1. pyrochlore Gd<sub>2</sub>Zr<sub>2</sub>O<sub>7</sub>: the learned potential PET-OMATPES (at r2SCAN's structures) formation energy by a learned potential -3.828 eV per atom, height by a learned potential above the mixture, or above the other try 18 meV per atom, pressure by a learned potential at DFT's cell -0.1 GPa